Computed values

According to r²SCAN+rVV10, Li₂BeGeSe₄ [#82] has a unit cell volume (16 atoms) of 341.3 Å³.

At the r²SCAN+rVV10 level, Sc8Fe2In3Ga3 [I4/mmm] shows a cell volume of 603.2 Å³ and a number of atoms in the cell of 32.

According to DFT-HSE06, Zn2CrO4 [C2/c] has a unit cell volume of 403.0 Å³, a number of formula units Z of 4 and a volume per atom of 14.39 Å³.

At the PBE+D3(BJ) level, rhombohedral Sb [R-3m] shows a unit cell volume (hexagonal axes, 6 atoms) of 177.9 Å³ and a volume per atom of 29.66 Å³.

At the DFT-r2SCAN level, the Ti-Nb-Ni compound TiNb₃Ni₁₂ [#25] shows a volume of the unit cell (16 atoms) of 190.4 Å³ and a volume per atom of 11.90 Å³.

At the SevenNet-0+D3(BJ) (machine-learned potential) level, HfGe₂SiO₈ [#12] shows a unit cell volume of 235.2 Å³, a number of atoms in the cell of 24 and a volume per atom of 9.801 Å³.

According to MACE-MPA-0 (machine-learned potential), the Sr-Fe-Al compound SrFeAl₂ [#63] (remark: not the ground state) has a conventional cell volume of 339.8 Å³ and a number of formula units Z of 4.

At the PET-OMat-S (machine-learned potential) level, the Mo-Cu-Al compound MoCu₆Al [#123] shows a cell volume (8 atoms) of 102.4 Å³ and a volume per atom of 12.80 Å³.

According to optB88-vdW, orthorhombic KCN [#59] has a cell volume of 130.8 Å³ and a number of formula units Z of 2.

According to DFT-r2SCAN, the Ta-V-Ir compound Ta₃V₈Ir [#160] has a cell volume V (hexagonal axes, Z = 3) of 522.0 Å³.

According to DFT-r2SCAN, Cu2Al2O5 [C2/m] has a unit cell volume (36 atoms) of 355.7 Å³.

At the DFT-PBEsol level, ZnCd4S2Te3 [Cm] shows a unit cell volume of 573.8 Å³, a number of atoms in the cell of 20 and a volume per atom of 28.69 Å³.

At the r²SCAN+U level, Li₃NiCoMnO₆ [#5] shows a volume of the conventional unit cell of 201.1 Å³, a number of formula units Z of 2 and a volume per atom of 8.380 Å³.

According to DFT-r2SCAN, KCr₂SbO₆ [#176] has a unit-cell volume (Z = 2) of 302.4 Å³ and a volume per atom of 15.12 Å³.

According to MACE-MPA-0 (machine-learned potential), RuRh2CoAl4 [P4mm] has a unit cell volume of 104.9 Å³ and a number of atoms in the cell of 8.

At the PET-OMat-S (machine-learned potential) level, Hf₂VN₃ (hafnium vanadium nitride) [#71] shows a unit-cell volume of 131.2 Å³ and a number of formula units Z of 2.

At the DFT-r2SCAN level, the Co-Au-Pd-Sn compound CoAuPd₄Sn₆ [#164] shows a conventional cell volume of 239.8 Å³ and a number of formula units Z of 1.

At the DFT-PBEsol level, ZrSi₂N₄ [#9] shows a unit cell volume (Z = 4) of 300.0 Å³.

According to r²SCAN+rVV10, the La-Pb compound LaPb [#221] has a cell volume of 64.13 Å³ and a number of atoms in the cell of 2.

According to DFT-r2SCAN, FePd₃As₂ (iron palladium arsenide) [#12] has a unit cell volume (24 atoms) of 368.6 Å³.

At the DFT-r2SCAN level, the Ti-Rh-Au-Zn compound TiRhAuZn [#99] shows a unit cell volume (Z = 1) of 60.68 Å³ and a volume per atom of 15.17 Å³.

At the DFT-r2SCAN level, chalcopyrite-type CuPN₂ shows a unit cell volume (16 atoms) of 152.6 Å³.

According to r²SCAN+D3(BJ)-ATM, In₄Se₅S [#8] has a volume of the unit cell of 513.8 Å³ and a number of formula units Z of 2.

At the optPBE-vdW level, the Ti-Ni-Cu-Ag compound Ti₈Ni₂CuAg [#139] shows a cell volume (24 atoms) of 375.5 Å³.